Simulation summary

When a film of gold (111) on SrAgP (0001) is calculated with r2SCAN+rVV10 (remark: this method failed a lab check: work of separation), the ideal work of separation is 1.89 J m⁻².
When HgC₄N₃H₅Cl₂ (011) (P2₁/m, no. 11) (terminated by a half-occupied layer of Hg, with H beneath) is calculated with r2SCAN+rVV10, the shift of the outer Hg atoms toward the vacuum, relative to the slab midplane is -0.21 Å.
When a complex of a N vacancy defect and a Si vacancy defect in disilicon dinitride oxide (Cmc2₁, no. 36) is calculated with PBE0 (remark: v_N–v_Si(-1) can rearrange into a lower defect; v_N–v_Si can rearrange into a lower defect; v_N can rearrange into a lower defect; the host may rearrange around v_Si(-2); v_Si can rearrange into a lower defect), the binding energy Eb for (v_N–v_Si)′ from v_N• + v_Si′′ (energy released on pairing) is 5.16 eV.
We ran strained cells' levels (r2SCAN, without spin-orbit coupling) on CdZnSb₂ (cadmium zinc antimonide) (P2₁2₁2₁, no. 19) (temperature: 600, bands: hse06, carriers: electrons, doping: 19) and found that its electron deformation potential is 2.0 eV.
When a-Hf₀.₅₄Al₀.₂₃Sr₀.₂₃O₁.₆₆ is calculated with r2SCAN+rVV10 (remark: a learned potential made the glass), the k_min(300 K) in the Cahill-Pohl model is 0.87 W/mK, the Cahill-Pohl minimum thermal conductivity at high temperature is 0.96 W/mK, the longitudinal acoustic velocity is 4.70 km s⁻¹ and the transverse sound velocity is 2.50 km s⁻¹.
We ran DFT (r2SCAN) on TiTa₃ intermetallic (Fm-3m, no. 225) and found that its enthalpy of formation is 0.06 eV/atom.
We ran r2SCAN + SOC on stannite Cu2CdSnS4 (I-42m) (remark: The undoped crystal's own electrons and holes change the coefficient by 10 μV/K or more up to 10¹⁸ per cm³ at 300 K, up to 10¹⁹ at 600 K and up to 10²⁰ at 900 K, and the second set's often at heavier doping and lower temperature too. Those values, of which some even have their sign reversed, hang on the gap, and on giving electrons and holes the same relaxation time. r2SCAN usually makes a gap too narrow. HSE06 gives these bands a gap of 1.07 eV) and found that its intrinsic S at T = 300 K (DOS scattering model) is -410 uV/K, its intrinsic S at T = 600 K (DOS scattering model) is -186 uV/K and its intrinsic S at T = 900 K (DOS scattering model) is -121 uV/K.
We ran DFT (r2SCAN) on AcSF (P4/nmm, no. 129) and found that its principal EFG component Vzz at the Ac site is 3.63 ×10²¹ V/m², its η of the EFG at Ac is 0.00, its principal EFG component Vzz at the S site is -2.01 ×10²¹ V/m², its η of the EFG at S is 0.00, its S quadrupolar coupling constant CQ (absolute value) is 3.38 MHz and its highest pure quadrupole resonance frequency of sulfur is 1.69 MHz.